Computed values

| Crystal | Space group | Functional | Remark | Result |
|---|---|---|---|---|
| CeBiSe2F2 | R-3m | r²SCAN shifted to the HSE06 gap | - | refractive index at long wavelengths 2.55; electronic permittivity 6.52; refractive index at 589 nm 2.72; birefringence at long wavelengths 0.076; birefringence at 589 nm 0.070; onset of direct absorption at 1 per μm 3.51 eV |
| CsCuPS<sub>4</sub> | I4/mcm, #140 | r²SCAN+rVV10 shifted to the HSE06 gap | - | refractive index at long wavelengths 2.07; electronic permittivity 4.30; refractive index at 589 nm 2.20; birefringence at long wavelengths 0.353; birefringence at 589 nm 0.844; onset of direct absorption at 1 per μm 2.01 eV |
| Ca<sub>6</sub>EuO<sub>17</sub>P<sub>4</sub> | R-3m, #166 | r²SCAN shifted to the HSE06 gap | - | refractive index at long wavelengths 1.65; electronic permittivity 2.72; refractive index at 589 nm 1.66; birefringence at long wavelengths 0.004; birefringence at 589 nm 0.004; Abbe number 71 |
| BiO<sub>6</sub>Ra<sub>2</sub>Sm | Fm-3m, #225 | r²SCAN shifted to the HSE06 gap | 4f levels left out | refractive index at long wavelengths 2.04; electronic permittivity 4.17; refractive index at 589 nm 2.10; Abbe number 26; onset of direct absorption at 1 per μm 4.17 eV; calculated onset above band gap 0.47 eV |
| AsCdP | I2<sub>1</sub>2<sub>1</sub>2<sub>1</sub>, #24 | r²SCAN shifted to the HSE06 gap | - | refractive index at long wavelengths 3.29; electronic permittivity 10.8; refractive index at 589 nm 4.11; birefringence at long wavelengths 0.256; birefringence at 589 nm 0.465; onset of direct absorption at 1 per μm 2.01 eV |
| Cl<sub>6</sub>MgPuTl | P-31c, #163 | r²SCAN+rVV10 shifted to the HSE06 gap | - | refractive index at long wavelengths 1.70; electronic permittivity 2.89; refractive index at 589 nm 1.72; birefringence at long wavelengths 0.024; birefringence at 589 nm 0.026; Abbe number 46 |
| Ba4CaF10 | I4/m | r²SCAN shifted to the HSE06 gap | - | refractive index at long wavelengths 1.50; electronic permittivity 2.25; refractive index at 589 nm 1.51; birefringence at long wavelengths 0.000; birefringence at 589 nm 0.001; Abbe number 92 |
| Ba<sub>2</sub>O<sub>6</sub>VY | Fm-3m, #225 | r²SCAN shifted to the HSE06 gap | - | refractive index at long wavelengths 2.25; electronic permittivity 5.07; refractive index at 589 nm 2.38; Abbe number 12; onset of direct absorption at 1 per μm 3.18 eV; calculated onset above band gap 0.34 eV |
| Ac<sub>4</sub>O<sub>4</sub>Se<sub>3</sub> | Amm2, #38 | r²SCAN shifted to the HSE06 gap | - | refractive index at long wavelengths 2.49; electronic permittivity 6.19; refractive index at 589 nm 3.00; birefringence at long wavelengths 0.845; birefringence at 589 nm 1.876; onset of direct absorption at 1 per μm 2.33 eV |
| AgBr<sub>6</sub>Sr | P-1, #2 | r²SCAN+rVV10 shifted to the HSE06 gap | - | refractive index at long wavelengths 2.67; electronic permittivity 7.13; refractive index at 589 nm 2.17; birefringence at long wavelengths 1.745; birefringence at 589 nm 0.811; onset of direct absorption at 1 per μm 1.14 eV |
| N<sub>5</sub>PuTh<sub>2</sub> | C2/c, #15 | r²SCAN shifted to the HSE06 gap | - | refractive index at long wavelengths 3.19; electronic permittivity 10.2; refractive index at 589 nm 3.69; birefringence at long wavelengths 0.148; birefringence at 589 nm 0.398; onset of direct absorption at 1 per μm 1.57 eV |
| AuKNa<sub>2</sub>O<sub>2</sub> | Pnnm, #58 | r²SCAN shifted to the HSE06 gap | - | refractive index at long wavelengths 1.86; electronic permittivity 3.47; refractive index at 589 nm 1.93; birefringence at long wavelengths 0.093; birefringence at 589 nm 0.105; Abbe number 18 |